DFT results

* B1 LaSe: r²SCAN+rVV10 unit cell volume (Z = 4) 224.8 Å³
* chalcopyrite AgGaTe2: rev-vdW-DF2 unit cell volume 508.2 Å³, number of formula units Z 4
* Na1 S1 Sb1 Se1 (P2/m): PET-OMat-S (machine-learned potential) unit cell volume (8 atoms) 199.7 Å³
* Nb1 Ni1 Si2 Ti1 (Cm): r²SCAN unit cell volume (Z = 6) 431.4 Å³, volume per atom 14.38 Å³
* Bi1 Sb3 Te6 (Cm): PBE+D3(BJ) unit cell volume (20 atoms) 640.3 Å³, volume per atom 32.01 Å³
* Nb2 Ta1 W5 (Cmcm): GGA-PBEsol unit cell volume (Z = 4) 520.6 Å³
* Ge3N4 (P31c): GGA-PBE unit cell volume 358.5 Å³, number of atoms in the cell 28
* B1 MgO: r²SCANh unit cell volume (Z = 4) 73.68 Å³
* Cd1 S2 Zn1 (P3m1): PET-OMat-S (machine-learned potential) unit cell volume 92.42 Å³, number of formula units Z 1
* Cd1 Cu2 Mg1 O4 (Pm): GGA-PBEsol unit cell volume 98.33 Å³, number of formula units Z 1
* La1 O6 Pb1 Sn2 (R32): SevenNet-l3i5 (machine-learned potential) unit cell volume (hexagonal axes) 438.7 Å³, number of formula units Z 3
* As1 Au1 Ra2 (Fm-3m): r²SCAN unit cell volume 549.9 Å³, number of formula units Z 4
* As1 Na1 S2 (P21/c): vdW-DF2 unit cell volume (Z = 4) 404.3 Å³
* NiAs-type IrSn (P63/mmc): GGA-PBEsol unit cell volume 76.42 Å³, number of atoms in the cell 4
* Au2 Mo1 (Cmcm): GGA-PBEsol unit cell volume 195.0 Å³, number of atoms in the cell 12
* Pd5Zn2Cu (I4/mmm): r²SCAN+SOC unit cell volume 225.3 Å³, number of atoms in the cell 16
* Hg1 In2 Te4 (Ama2): GGA-PBEsol unit cell volume 967.1 Å³, number of atoms in the cell 28
* Cr4 Mn1 Nb5 (P4/mmm): r²SCAN unit cell volume (Z = 1) 148.0 Å³
* Ca2 Mn1 O3 (Immm): rigid-ion Morse (force field) unit cell volume 153.6 Å³, number of formula units Z 2
* Mn1 Ru1 Sc1 Si2 (I-4m2): GGA-PBEsol unit cell volume (Z = 2) 149.4 Å³
* Mo1 S1 Se1 (P-6m2): GFN1-xTB (tight binding) (remark: doubtful: it relaxed to a cell whose proportions differ from the given one's by over 8%) unit cell volume 113.9 Å³, number of atoms in the cell 6
* Ca2 Mn1 O6 Ta1 (P21/c): r²SCAN unit cell volume 232.6 Å³, number of formula units Z 2, volume per atom 11.63 Å³
* PbMgSe2 (C2/m): GGA-PBEsol unit cell volume (16 atoms) 390.7 Å³
* TaMoCN (P-3m1): DFT-LDA unit cell volume 82.95 Å³, number of atoms in the cell 8
* Ca1 La2 O4 (Fd-3m): SCAN unit cell volume (56 atoms) 1036 Å³, volume per atom 18.50 Å³
* S1 Te8 (C2): HSE unit cell volume (18 atoms) 643.0 Å³
* Ba3 Fe2 O5 Se1 (P4/mmm): MACE-MPA-0 (machine-learned potential) unit cell volume 195.0 Å³, number of formula units Z 1
* Hf2MoAu (P4/mmm): vdW-DF3-opt2 unit cell volume (4 atoms) 73.77 Å³, volume per atom 18.44 Å³
* merenskyite (PdTe2): PW91 unit cell volume 75.35 Å³, number of atoms in the cell 3
* W2C (P-31m): r²SCAN unit cell volume (Z = 3) 112.2 Å³
* Ge1 Sn9 (R3m): HISS unit cell volume (hexagonal axes, 30 atoms) 996.7 Å³
* CaNi2Ga (P63/mmc): HSE unit cell volume 142.8 Å³, number of atoms in the cell 8